Calculated properties

MoSe2O7 (P1) by r²SCAN → cell volume V (Z = 1) 148.2 Å³
monoclinic Rb7Th2PSe10 (Cm, No. 8) by r²SCAN+rVV10 → volume of the conventional unit cell (40 atoms) 1381 Å³
rhombohedral Pb2Si4CGe5 (R3, No. 146) by PBEsol → volume of the conventional unit cell (hexagonal axes, 36 atoms) 740.7 Å³
tetragonal SrPtGe3 (I4mm, No. 107) by r²SCAN → conventional cell volume 205.9 Å³, number of atoms in the cell 10
Ti2WCN2 (P3m1) by PBEsol → conventional cell volume 58.10 Å³, number of atoms in the cell 6
tetragonal CrAu2Pd (P4/mmm, No. 123) by r²SCAN+rVV10 → conventional cell volume (Z = 1) 63.67 Å³
orthorhombic SnSeS (Imma, No. 74) by r²SCAN → unit cell volume (24 atoms) 610.9 Å³, volume per atom 25.45 Å³
monoclinic Cu2CdPbSTe3 (Cm, No. 8) by PBEsol → unit cell volume 445.2 Å³, number of atoms in the cell 16
monoclinic Sn2Ge2SSe3 (Pm, No. 6) by LDA → cell volume V (8 atoms) 186.7 Å³, volume per atom 23.34 Å³
rhombohedral Pb3Te4 (R-3m, No. 166) by r²SCAN+rVV10 → cell volume V (hexagonal axes, Z = 3) 712.1 Å³
orthorhombic Cs2LiAgBrCl3 (Pmm2, No. 25) by HSE06 → volume of the unit cell 258.4 Å³, number of formula units Z 1
CdAu2SiS4 (I-42d) by r²SCANh → unit-cell volume (Z = 4) 872.3 Å³
monoclinic Pb4EuSb3O13 (Cm, No. 8) by r²SCAN → unit cell volume (42 atoms) 624.1 Å³
CsTlSe (C2/m) by PBEsol → volume of the unit cell 478.7 Å³, number of atoms in the cell 12
Td-tungsten telluride by OFR2 → conventional cell volume (Z = 4) 317.3 Å³
triclinic Zn4HfSn3O12 (P-1, No. 2) by MACE-MPA-0 (machine-learned potential) → cell volume V 229.7 Å³, number of atoms in the cell 20, volume per atom 11.49 Å³